* hexagonal N7Si4SrYb [P63mc]: DFT (r2SCAN) electrons per atom (filled shells, N 2p) 4.5, band centre from the valence band top (filled shells, N 2p) -3.45 eV
* trigonal AlF6LiYb [P-31c]: DFT (r2SCAN) volume 11.9 Å³/atom